Simulation summary

r2SCAN run on CoCrN₂ (R3m, No. 160) finished: avg. Bader vol. (Co) = 9.6 Å^3, avg. Bader vol. (Cr) = 8.7 Å^3, avg. Bader vol. (N) = 11.4 Å^3
r2SCAN+U run on Lu2Mn2O7 (Fd-3m) finished: shear modulus G = 126 GPa, elastic modulus (E) = 317 GPa
HSE06 run on AlGa₃N₄ (P6₃mc, No. 186) finished: largest eigenvalue of the κl tensor at 300 K (HSE06 + BTE) = 143.79 W/(m K)
r2SCAN run on AgAlZn₂ (Pmm2, No. 25) finished: spectral reflectance R(λ) at 450 nm = 80 %, spectral reflectance R(λ) at 550 nm = 79 %, spectral reflectance R(λ) at 633 nm = 78 %, spectral reflectance R(λ) at 650 nm = 78 %
r2SCAN run on Ba₂InTaO₆ (barium indium tantalate) (Fm3̄m, No. 225), (111) facet, terminated by a half layer of In, with BaO₃ beneath, from the bulk band edges finished: E_vac − E_VBM = 4.44 eV
r2SCAN+rVV10 run on C38H30S2 (P-1) finished: electric field gradient Vzz at S = -19.9 ×10²¹ V/m², electric field gradient asymmetry η at the sulfur nucleus = 0.94, unsigned quadrupole coupling constant (QCC) of S = 33.3 MHz, S NQR frequency ν_NQR (highest line) = 19.0 MHz
HSE06+D3(BJ) run on Se₄TaTe₂Zr₂ (C2/m, No. 12) finished: theoretical VBM–CBM gap = 0.00 eV
r2SCAN+rVV10 shifted to the HSE06 gap run on C₇H₆N₄O₂ (P2₁/c, No. 14) finished: RI (long-wavelength limit) = 1.85, optical dielectric constant = 3.41, n(589 nm) = 1.92, long-wavelength refractive-index anisotropy = 0.322, Δn(589 nm) = 0.354, Abbe value = 15
r2SCAN run on BaFe₂P₂ (I4/mmm, No. 139) finished: rms atomic displacement of barium per Cartesian direction at 0 K = 0.040 Å, rms atomic displacement of iron per Cartesian direction at 0 K = 0.042 Å, rms atomic displacement of phosphorus per Cartesian direction at 0 K = 0.049 Å
PBEsol run on CNV₂W₂ (I4̄m2, No. 119) finished: lowest Γ-point phonon frequency excluding acoustic modes (imaginary reported as negative) = 145.1 cm⁻¹, ρab (phonon-limited, 300 K) = 23.32 μΩ cm, phonon-limited resistivity along the c axis at 300 K = 26.78 μΩ cm, total EPC strength λ = 0.442, electron mean free path at 300 K = 4.731 nm
HSE06 + SOC run on CuLaSSrTe₂ (Cmcm, No. 63), free holes finished: thermopower at 900 K for a doping level of 1e+18 cm⁻³ = 600 uV/K, thermopower at 900 K for a doping level of 1e+19 cm⁻³ = 413 uV/K, thermopower at 900 K for a doping level of 1e+20 cm⁻³ = 232 uV/K, thermopower at 900 K for a doping level of 1e+21 cm⁻³ = 98 uV/K
r2SCAN run on AlMn₂Si₃Sn₃ (Cmmm, No. 65) finished: V/N = 18.1 Å3/atom
PBEsol run on Cd₂SSeTeZn (Cm, No. 8) finished: V/N = 26.9 Å3/atom
Boltzmann equation in r2SCAN+rVV10 run on Al2BiAs (I-42d) finished: ratio of maximum to minimum directional lattice thermal conductivity at 300 K from the Boltzmann transport equation with the r2SCAN functional = 1.18, minimum over directions of the lattice thermal conductivity κl at 300 K from r2SCAN Boltzmann transport = 17.18 W/(m K), mode-averaged phonon linewidth normalized by frequency at 300 K in r2SCAN with van der Waals corrections = 0.4 %, direction-averaged lattice contribution to the thermal conductivity at 300 K from Boltzmann transport theory at the r2SCAN level = 19.29 W/(m K)
r2SCAN+rVV10 and r2SCAN run on AgInMg₂Se₄ (I4̄2m, No. 121) (remark: signs depend on the cell's orientation) finished: piezo coefficient d14 = -10.2 pC/N, piezo coefficient d36 = -10.5 pC/N
phonons at Γ and the response to a field (r2SCAN) run on AuCaSbSr (P4/nmm, No. 129), temperature: 300, bands: hse06, carriers: holes, doping: 19 finished: total (electronic + ionic) dielectric constant passed to AMSET = 34.9, effective polar optical phonon energy = 19 meV